Computed values

r2SCAN+rVV10 shifted to the HSE06 gap run on Br6HgNa2Zn (R32) finished: refractive index at 589 nm (across c) = 1.98, refractive index at 589 nm (along c) = 1.73
HSE run on AsO4TlZn (P21) finished: theoretical band gap = 4.6 eV